According to hybrid DFT (HSE06), monoclinic LiS$_{2}$ (P2$_{1}$/c) has a conventional cell volume (Z = 4) of 244.9 Å³.

According to DFT (r2SCAN), hexagonal YSc$_{6}$Hf$_{2}$ (P-6m2) has a unit cell volume (9 atoms) of 226.8 Å³.

At the GFN1-xTB (tight binding) level, tetragonal Ge$_{2}$Si (I-4m2) shows a unit cell volume (12 atoms) of 282.3 Å³.

At the DFT (LDA) level, monoclinic Pb$_{2}$Zn$_{2}$STe$_{3}$ (Pm) shows a cell volume V of 225.2 Å³ and a number of atoms in the cell of 8.

At the MACE-MPA-0 (machine-learned potential) level, triclinic GaAl$_{3}$B$_{2}$As$_{6}$ (P1) shows a unit cell volume of 243.8 Å³ and a number of formula units Z of 1.

At the DFT-PBEsol level, L12 Pt$_{3}$Ag (Pm-3m) shows a unit cell volume of 61.17 Å³ and a number of atoms in the cell of 4.

According to SCAN, monoclinic manganese tetraboride (MnB$_{4}$) (P2$_{1}$/c) has a unit cell volume of 142.6 Å³, a number of atoms in the cell of 20 and a volume per atom of 7.130 Å³.

According to DFT-PBEsol, trigonal TiCrN (P3m1) has a unit-cell volume (3 atoms) of 31.79 Å³.

At the DFT (r2SCAN) level, tetragonal TiFeNiSi$_{2}$ (I-4m2) shows a unit cell volume (Z = 2) of 127.5 Å³ and a volume per atom of 12.75 Å³.

According to SevenNet-0 (machine-learned potential), orthorhombic MgZn$_{2}$Se$_{3}$ (Pmm2) has a unit cell volume (Z = 2) of 297.0 Å³.

According to optB86b-vdW, orthorhombic carbon dioxide (CO$_{2}$) (P2$_{1}$2$_{1}$2$_{1}$) has a unit cell volume (Z = 4) of 136.2 Å³ and a volume per atom of 11.35 Å³.

According to DFT-PBEsol, rock salt lead monotelluride has a unit cell volume of 270.3 Å³ and a number of formula units Z of 4.

At the DFT (r2SCAN) level, Nb2Mo2Co3 (P3m1) shows a unit cell volume (7 atoms) of 96.20 Å³.

According to r2SCAN+D3(BJ), orthorhombic YSeI (Pmmn) has a conventional cell volume of 212.1 Å³ and a number of atoms in the cell of 6.

According to DFT (r2SCAN), hexagonal TiBeB$_{4}$ (P6/mmm) has a unit cell volume (6 atoms) of 47.82 Å³ and a volume per atom of 7.970 Å³.

According to MACE-MPA-0 (machine-learned potential), monoclinic La$_{2}$AuZn (Pm) (remark: doubtful) has a unit cell volume of 110.8 Å³ and a number of formula units Z of 1.

According to DFT (r2SCAN), tetragonal Mn$_{2}$Pd$_{4}$AlSb (P4/mmm) has a unit cell volume of 124.6 Å³ and a number of formula units Z of 1.

At the DFT (r2SCAN) level, tetragonal LiFe$_{3}$N (P4/mmm) shows a volume of the conventional unit cell of 56.20 Å³ and a number of atoms in the cell of 5.

According to BEEF-vdW, rhombohedral Hg$_{4}$Cd$_{3}$Se$_{2}$Te$_{5}$ (R3m) has a unit cell volume (hexagonal axes, 42 atoms) of 1511 Å³.

According to r2SCAN+rVV10, Rb2HgBe2Br6 (P-1) has a volume of the conventional unit cell of 353.8 Å³ and a number of atoms in the cell of 11.

At the HSE06+D3 level, CB4Cl6O (R3m) shows a volume of the conventional unit cell (hexagonal axes, 36 atoms) of 829.7 Å³.

According to r2SCAN-L, cubic YAuAgAl (F-43m) has a unit cell volume of 315.1 Å³, a number of formula units Z of 4 and a volume per atom of 19.69 Å³.

At the DFT (r2SCAN) level, tetragonal LaNi$_{2}$Ge$_{2}$ (I4/mmm) shows a unit cell volume of 173.3 Å³, a number of atoms in the cell of 10 and a volume per atom of 17.33 Å³.

At the DFT-PBEsol level, tetragonal CoIr$_{2}$Pd$_{2}$ (I4/mmm) shows a conventional cell volume of 134.6 Å³ and a number of atoms in the cell of 10.

At the HSE06+D3(BJ) level, trigonal Y$_{4}$Sb$_{2}$S$_{3}$ (P-3m1) shows a unit cell volume (9 atoms) of 233.6 Å³.

At the DFT-PBEsol level, MnFe2Al3 (Cmmm) shows a volume of the conventional unit cell of 148.7 Å³ and a number of atoms in the cell of 12.

At the rSCAN level, rock salt lutetium(III) nitride shows a volume of the conventional unit cell (8 atoms) of 105.2 Å³.

At the WC level, cubic SrSnO3 (Pm-3m) shows a volume of the unit cell (Z = 1) of 68.52 Å³.

According to DFT-PBEsol, rhombohedral MgCdZn$_{3}$Se$_{5}$ (R3m) has a cell volume (hexagonal axes) of 725.3 Å³, a number of atoms in the cell of 30 and a volume per atom of 24.18 Å³.

At the PET-MAD-S 1.6 (machine-learned potential) level, CsGeBr2I (Amm2) shows a cell volume of 390.7 Å³, a number of atoms in the cell of 10 and a volume per atom of 39.07 Å³.

At the r2SCAN+rVV10 level, rhombohedral Mo$_{8}$BS$_{16}$Br$_{3}$ (R32) shows a unit cell volume (hexagonal axes, 84 atoms) of 1690 Å³.

According to DFT (r2SCAN), tetragonal Ba$_{2}$SnP$_{4}$ (I-42d) has a volume of the conventional unit cell (28 atoms) of 819.6 Å³.